Simulation summary

Q: What does LDA give for SrNiSi (No. 129)?
A: The unit-cell volume (6 atoms) is 129.7 Å³.